{"compound": "BaAgGe", "space_group": "P63/mmc", "system": "spin-orbit: if heavy", "method": "linear response in r2SCAN", "electron-phonon coupling λ": 0.512}